Computed values

1. Ga2PAs (Pmn21): r2SCAN+rVV10 conventional cell volume 170.2 Å³, number of formula units Z 2
2. Na10AsPO8Te2 (P-4m2): DFT (PBEsol) conventional cell volume 428.6 Å³, number of formula units Z 1
3. ZnMg5O6 (C2/m): hybrid DFT (HSE06) conventional cell volume 224.4 Å³, number of formula units Z 2, volume per atom 9.350 Å³
4. yttrium borate (YBO3) (R-3c): SevenNet-0 (machine-learned potential) conventional cell volume (hexagonal axes, 30 atoms) 259.8 Å³
5. Cu5Au (Pmmn): DFT (r2SCAN) conventional cell volume 150.8 Å³, number of formula units Z 2
6. InReZr2 (P4/mmm): DFT (r2SCAN) conventional cell volume (4 atoms) 80.00 Å³
7. Cu2Ni3W (Pmmn): DFT (r2SCAN) conventional cell volume (72 atoms) 830.9 Å³
8. Pb4Co4Hf3 (Immm): DFT (PBE) conventional cell volume 416.0 Å³, number of formula units Z 2, volume per atom 18.91 Å³
9. Al2GaInN4 (I-4): DFT (PBE) conventional cell volume 193.7 Å³, number of formula units Z 2
10. barium dititanate (BaTi2O5) (C2): SevenNet-0+D3(BJ) (machine-learned potential) conventional cell volume (Z = 6) 617.1 Å³
11. Ga2Cu3 (C2/m): PET-OMAD-S (machine-learned potential) conventional cell volume 126.9 Å³, number of formula units Z 2
12. ZnCdSe2 (P3m1): DFT (PBEsol) conventional cell volume 100.8 Å³, number of formula units Z 1